Computed values

Within r²SCAN, Ir2CoW (space group Cmcm) is found to have an enthalpy of formation of -0.2 eV per atom. Within r²SCAN, Y2MgCu9 (space group R-3m) is found to have an enthalpy of formation of -0.1 eV per atom.